Computed values

DFT-r2SCAN predicts that fluorite-type PtSn2 has a cell volume of 272.7 Å³ and a number of atoms in the cell of 12.

DFT-r2SCAN predicts that Ba2HfZrO6 [No. 123] has a unit-cell volume of 147.2 Å³ and a number of formula units Z of 1.

PET-MAD-S 1.6 (machine-learned potential) gives YZnIn [No. 189] a cell volume V (9 atoms) of 202.6 Å³.

DFT-HSE06 gives HAlTeO5 [No. 15] a unit-cell volume of 374.6 Å³ and a number of formula units Z of 4.